Within r²SCAN, HfNiPdSn (space group F-43m, no. 216) is found to have a real part of the dielectric function at 633 nm of 4.6 and an imaginary relative permittivity (2nk) at 633 nm of 20.
BaPt3As (space group Cmcm) was studied in r²SCAN, where its real part of the dielectric function at 633 nm equals 3.7 and its imaginary relative permittivity (2nk) at 633 nm equals 16.
Within r²SCAN, YSc2Pt (space group Cmcm) is found to have a real part of the dielectric function at 633 nm of -0.37 and an imaginary relative permittivity (2nk) at 633 nm of 15.
Within r²SCAN, TiTaAl (space group Pnma, no. 62) is found to have a real part of the dielectric function at 633 nm of 5.1 and an imaginary relative permittivity (2nk) at 633 nm of 25.